Calculated properties

[r2SCAN+DMFT at 600 K with no U on the anions] K₂TlW₂Mo₂O₁₂ (P4̄m2), double counting: following, kelvin: 600, wavelength: 555: computed paramagnetic-state gap in the dynamical mean-field theory calculation of optical properties = 0.0 eV, DMFT optical spectral weight below 0.5 eV relative to band theory = 91 %, DMFT luminous transmittance of a 10 nm thick metallic film = 84 %
[r2SCAN+DMFT at 600 K with no U on the anions] praseodymium titanium nitride PrTiN₂ (Pmmn), double counting: following, bands: r2scan, kelvin: 600, wavelength: 5000 (remark: 4f levels left out): computed paramagnetic-state gap in the dynamical mean-field theory calculation of optical properties = 0.0 eV, reflectance at a wavelength of 5000 nm from dynamical mean-field theory = 93 %, α(5000 nm) from DMFT = 37.4 per μm, DMFT optical spectral weight below 0.5 eV relative to band theory = 101 %, solar absorptance αs of a planar surface (DMFT) = 57 %, DMFT luminous transmittance of a 10 nm thick metallic film = 57 %